DFT results

PET-OMat-S (machine-learned potential) run on TiSnS2Se2 (Imm2) finished: cell volume (24 atoms) = 578.4 Å³
DFT-LDA run on HfZrSi₂O₈ (I4̄m2) finished: unit cell volume = 253.7 Å³, number of formula units Z = 2, volume per atom = 10.57 Å³
GGA-PBEsol run on CdPt₂Ga (Fmmm) finished: unit cell volume (16 atoms) = 250.0 Å³
GGA-PBEsol run on Li2NbOsO6 (R-3) finished: volume of the unit cell (hexagonal axes) = 310.8 Å³, number of formula units Z = 3
r2SCAN+U+rVV10 run on Ni₇RhO₁₆ (P3̄m1) finished: unit cell volume = 235.4 Å³, number of formula units Z = 1, volume per atom = 9.810 Å³
GGA-PBEsol run on TiBi₂AlO₆ (R3̄) finished: conventional cell volume (hexagonal axes, Z = 3) = 343.0 Å³
r2SCAN meta-GGA run on PbSi₂O₅ (C2) finished: volume of the unit cell (Z = 2) = 231.2 Å³, volume per atom = 14.45 Å³
MACE-MPA-0+D3(BJ) (machine-learned potential) run on Al2NP (Cm) finished: volume of the unit cell (Z = 4) = 231.3 Å³
r2SCAN meta-GGA run on Ti₂Zn₃Ga (Pmm2) finished: volume of the unit cell = 89.82 Å³, number of atoms in the cell = 6, volume per atom = 14.97 Å³
rMS-RPBEl run on YIr2P2 (P4/nmm) finished: unit cell volume (Z = 2) = 159.7 Å³, volume per atom = 15.97 Å³
r2SCAN meta-GGA run on Cu3O4 (C2/m) finished: cell volume V (14 atoms) = 145.0 Å³
DFT-LDA run on AgSiP (R3m) finished: cell volume V (hexagonal axes, 9 atoms) = 176.0 Å³, volume per atom = 19.55 Å³
GGA-PBEsol run on YLuSb2O8 (C2) finished: unit cell volume = 290.6 Å³, number of formula units Z = 2
r2SCAN+D3(BJ) run on Bi2Te2Se (C2/m) finished: unit-cell volume = 329.8 Å³, number of atoms in the cell = 10
r2SCAN meta-GGA run on BaLaAgS₃ (Cmcm) finished: unit cell volume (Z = 4) = 633.9 Å³
SOGGA run on AuGe2SiP4 (Fmm2) (remark: doubtful: it relaxed to a cell whose proportions differ from the given one's by over 8%) finished: volume of the conventional unit cell (Z = 4) = 625.1 Å³